Computed values

cubic TaFeSrBaO6 [F-43m, #216] by hybrid DFT (HSE06) (remark: not the ground state) → magnetic moment per formula unit 5.0 μB
tetragonal CdNa2Se2 [I-42d, #122] by r2SCAN+rVV10 → magnetic moment per formula unit 0.00 μB
cubic BiCs2Br6 [Fm-3m, #225] by r2SCAN+rVV10 → net moment 0.00 μB/formula unit
MnP-type chromium arsenide by DFT-PBEsol (remark: other calculations of this phase find no net moment) → magnetic moment per formula unit 2.24 μB
monoclinic ScBa2F8 [C2/m, #12] by DFT (r2SCAN) → total magnetic moment 1.00 μB per formula unit
orthorhombic Br4Cl3F [Amm2, #38] by r2SCAN+rVV10 → magnetic moment 0.00 μB per formula unit
Cs3KHBr5 [P-62m] by r2SCAN+rVV10 → total magnetization 0.00 μB per formula unit
orthorhombic Mo3Co [Immm, #71] by DFT-PBEsol (remark: another spin order may be lower) → net moment per formula unit 1.23 μB
KNaMnCl6 [P312] by DFT (LDA) (remark: another spin order may be lower) → magnetic moment 3.00 μB per formula unit
cubic Ni4PdCr [F-43m, #216] by HSEsol (remark: not the ground state) → total magnetic moment 7.09 μB/formula unit
orthorhombic CrIn2F5 [Cmcm, #63] by PBE+U → magnetic moment per formula unit 0.00 μB
YbB6 [Pm-3m] by r2SCAN0 → magnetic moment 0.00 μB per formula unit